Simulation summary

compound, space group, functional, "phonon thermal conductivity κph at 300 K in the best heat-conducting direction, calculated with HSE06 [W/m·K]"
orthorhombic Ca2ZrO4, Pbam, HSE06 hybrid DFT, 12.89